Simulation summary

Compound  Symmetry  Functional  Unit cell volume (Z = 2) [Å³]  Volume per atom [Å³]
AcCl2F  P6_3/mmc  rev-vdW-DF2  205.5  25.69